With r2SCAN with HSE06 band edges, we obtain for a zirconium vacancy defect (Vac(Zr)) in ZrAuIn (F4̄3m) a (-/0) defect level above the top of the valence band of 0.19 eV and a (-/0) defect level below the bottom of the conduction band of 0.49 eV.

With r²SCAN, we obtain for a (0001) slab of Cu₃O₂ (R3̄m) an electron work function of 5.38 eV.

With r2SCAN+rVV10, we obtain for C₇H₆HgI₂N₂ (P2₁/c) a shear modulus of elasticity of 4.3 GPa, a Young's modulus E of 11.6 GPa, a Poisson coefficient of 0.34, a ρ of 3.61 g/cm³, a bulk modulus B of 11.9 GPa and an elastic anisotropy (universal index) of 3.4.

Calculations on SrPdCuAs₂ (I4̄m2) with r²SCAN yield a theoretical E_gap of 0.00 eV.

With r2SCAN+U+rVV10 shifted to the HSE06 gap, we obtain for Fr₄FeSbCl₁₂ (P4/mmm) a theoretical absorption threshold measured from the band-gap energy of 0.20 eV, a direct absorption onset at α = 10 μm⁻¹ of 3.67 eV, a direct-transition absorption coefficient α(589 nm) of 2.5 per μm and an ideal solar conversion efficiency of a 0.5 micron thick PV cell without phonon-assisted absorption of 17.6 %.

Calculations on TlAgTeF₆ (P3) with r²SCAN yield a mean Bader basin volume V_Bader of Tl of 27.9 Å³, a mean Bader basin volume V_Bader of Ag of 24.2 Å³, a mean Bader basin volume V_Bader of Te of 14.6 Å³ and a mean Bader basin volume V_Bader of F of 14.5 Å³.

Calculations on electron carriers in Cs₃CdCl₅ (I4/mcm) with HSE06 + SOC yield a thermopower at 900 K for a doping level of 1e+18 cm⁻³ of -553 uV/K, a thermopower at 900 K for a doping level of 1e+19 cm⁻³ of -356 uV/K, a thermopower at 900 K for a doping level of 1e+20 cm⁻³ of -172 uV/K and a thermopower at 900 K for a doping level of 1e+21 cm⁻³ of -29 uV/K.

Calculations on Y₂Ga₂AlSb₅ (R3m) with PET-MAD-S 1.6 (machine-learned potential) (remark: without LO-TO splitting) yield a highest phonon wavenumber at q = 0 (without LO–TO splitting) of 304 cm-1.

With r²SCAN, we obtain for NbMnAs (Pnma) a T_ord (mean field) of 912 K, a magnon bandwidth of 257 meV and a spin-wave velocity along the fastest direction of 44 km/s.

Calculations on Ti6GaSn (Amm2) with r²SCAN yield a Ti–Ti nearest-neighbor distance of 2.77 Å, a nearest-neighbour Ti–Ga distance of 2.82 Å and a nearest-neighbour Ti–Sn distance of 2.84 Å.

Calculations on manganese aluminum germanide (Cm) with r²SCAN yield a real part of the dielectric function at 633 nm of 6.3 and an imaginary permittivity ε″ at 633 nm of 25.

With HSE06 + SOC, we obtain for electrons in post-aragonite SrCO3 (Pmmn) a thermopower at 900 K for a doping level of 1e+18 cm⁻³ of -871 uV/K, a thermopower at 900 K for a doping level of 1e+19 cm⁻³ of -673 uV/K, a thermopower at 900 K for a doping level of 1e+20 cm⁻³ of -474 uV/K and a thermopower at 900 K for a doping level of 1e+21 cm⁻³ of -275 uV/K.

With r²SCAN, we obtain for Cs₄AgAuO (P2₁/m) an energy above hull (E_hull) of 93 meV per atom, a cohesive energy (E_coh) of 2.22 eV/atom, a ρ of 4.47 g/cm³ and a DFT+SOC formation energy of -0.503 eV/atom.

With r²SCAN, we obtain for YInWO₆ (P4₂nm) an energy separation between the two highest valence bands of 0.17 eV.

With r²SCAN, we obtain for Nb₂PtZn₃ (P6₃/mmc) an EFG tensor eigenvalue Vzz for Nb of 4.46 ×10²¹ V/m², an EFG asymmetry parameter η at the Nb site of 0.00, a magnitude of e²qQ/h at the Nb site of 34.5 MHz, a highest ν_NQR(Nb) of 5.75 MHz, an EFG tensor eigenvalue Vzz for Zn of 3.03 ×10²¹ V/m² and an EFG asymmetry parameter η at the Zn site of 0.66.

Calculations on Au₂InGaO₆ (C2/c) with r²SCAN yield a F_vib(50 K) of 65 meV per atom, a F_vib(100 K) of 62 meV per atom, a F_vib(200 K) of 52 meV per atom, a F_vib(298 K) of 33 meV per atom, a F_vib(600 K) of -60 meV per atom and a F_vib(1000 K) of -239 meV per atom.